First-principles data

rocksalt ScBi / r2SCAN+rVV10 / volume of the conventional unit cell (8 atoms): 214.2 Å³ / volume per atom: 26.77 Å³
Ra2HfTiO6 (Fm-3m) / HSE06 hybrid DFT / volume of the conventional unit cell (40 atoms): 558.4 Å³
cuprite (Cu2O) / r2SCAN+rVV10 / volume of the conventional unit cell (Z = 2): 76.43 Å³
BeAl2Te4 (Amm2) / r2SCAN+rVV10 / volume of the conventional unit cell (14 atoms): 413.6 Å³
Cd2Mg2STe3 (P3m1) / vdW-DF3-opt1 / volume of the conventional unit cell: 247.9 Å³ / number of formula units Z: 1
ZnAu2Al (P6_3/mmc) / SOGGA / volume of the conventional unit cell: 133.0 Å³ / number of formula units Z: 2 / volume per atom: 16.63 Å³
HfAgZnIn (P4mm) / r2SCAN meta-GGA / volume of the conventional unit cell: 74.07 Å³ / number of atoms in the cell: 4
In4SbAs3 (P-43m) / PET-OMat-S (machine-learned potential) / volume of the conventional unit cell (8 atoms): 250.8 Å³ / volume per atom: 31.35 Å³
Rb2LaReN4 (I-4) / MS-B86bl / volume of the conventional unit cell (Z = 2): 363.0 Å³
InSn4Te5 (R-3m) / r2SCAN+rVV10 / volume of the conventional unit cell (hexagonal axes): 934.8 Å³ / number of formula units Z: 3
LiMnCl3 (R-3) / r2SCAN+U / volume of the conventional unit cell (hexagonal axes, Z = 6): 621.3 Å³
K5AuI4 (I4/mmm) / DFT (PBEsol) / volume of the conventional unit cell (20 atoms): 836.5 Å³
GeSb2S2Te2 (R3m) / r2SCAN+rVV10 / volume of the conventional unit cell (hexagonal axes, 21 atoms): 566.2 Å³
RbCdScTe3 (R-3m) / r2SCAN meta-GGA / volume of the conventional unit cell (hexagonal axes, 36 atoms): 1255 Å³ / volume per atom: 34.85 Å³
Sr2H2IBr (P4/nmm) / r2SCAN+rVV10 / volume of the conventional unit cell: 282.2 Å³ / number of formula units Z: 2
NaPb (P4/mmm) / r2SCAN meta-GGA / volume of the conventional unit cell (Z = 1): 55.73 Å³ / volume per atom: 27.86 Å³